Within r2SCAN, Al-doped 4H-SiC (10^20.3 cm⁻³) grown at 2200 °C with an anion share of 0.9 is found to have a log10 of the holes per cm³ of 20.11, a log10 of the compensating charge per cm³ of 16.19 and a supersaturation of -0.344 eV.
Within r2SCAN, SrHfN2 (space group P4/nmm, #129) is found to have an electron effective mass of 0.36 m_e.
LuRu2Si2 (space group I4/mmm) (on the lattice of LaRu2Si2) was studied in PBEsol, where its density of states within about 0.2 eV of the Fermi level equals 0.528 states/eV per atom.
Within r2SCAN+rVV10, RbTlNi3S4 (space group Cmmm, #65) is found to have a magnetic moment of 0.00 μB/atom.
Within PBEsol, LiAlSi (space group F-43m, #216) (+2% biaxial strain in the (110) plane, other dimensions held) is found to have an energy relative to the unstrained cell of 6.742 meV/atom and a mean in-plane stress, positive in tension of 3.042 GPa.
NaNGeO (space group R3m, #160) was studied in revPBE, where its electron effective mass equals 0.41 m_e.
Lu2SF4 (space group P4/mbm, #127) (ion: Sb3+) was studied in r2SCAN with spin-orbit coupling, ΔSCF scaled to measurement, where its energy of Sb³⁺'s A band in absorption equals 3.9 eV.
SrPtGe (space group Pnma) was studied in PBE, where its formation energy equals -0.79 eV/atom.
Ba3VN3 (space group P63/m, #176) was studied in r2SCAN, where its density equals 4.87 g/cm³, its energy above competing phases equals 96 meV/atom, its cohesive energy equals 4.61 eV/atom and its states at Fermi level equals 0.21 per eV per atom.
TlCu4S3 (space group P4/mmm, #123) was studied in HSE06, where its density equals 6.45 g/cm³ and its energy above competing phases equals 30 meV/atom.
Within r2SCAN, CdIn2 (space group Fm-3m, #225) is found to have a lowest optical phonon at the zone centre (negative if imaginary) of 84.94 cm⁻¹.
NaBaSb (space group Pnma) was studied in r2SCAN+rVV10, where its density-of-states mass of the electrons equals 0.47 mₑ, its electron mass in the lightest direction equals 0.18 mₑ, its electron mass in the heaviest direction equals 0.86 mₑ, its electrons' distance to the next band at their edge equals 0.46 eV, its density-of-states mass of the holes equals 0.91 mₑ and its hole mass in the lightest direction equals 0.58 mₑ.